First-principles data

* plutonium trihydride [#194]: HSE06 (remark: other calculations of this phase find no net moment) total spin moment 5.0 μB per formula unit